| formula | functional | work of separation [J/m^2] | minimum atom–atom distance between film and substrate [Å] | work function of TaS2 minus that of PdTe [eV] |
|---|---|---|---|---|
| P6_3/mmc TaS2(0001) grown on P6_3/mmc PdTe(10-10) | r2SCAN+rVV10 | 0.437 | 2.96 | 1.16 |